Formula & Space group & System & Method & Site-averaged selenium 3d5/2 XPS binding energy calculated with a core hole [eV] & Span of 3d5/2 XPS binding energies over all selenium sites [eV] \\
\hline
Ti3H4Se8 & P-1 & element: Se & r2SCAN, with a core hole & 53.70 & 1.57 \\